Calculated properties

Compound, Space group, Theory, Bulk modulus [GPa]
Ba2CuTeO6, P-1, r2SCAN+U, 97
brannerite-type CdV2O6, -, r2SCAN+D4, 96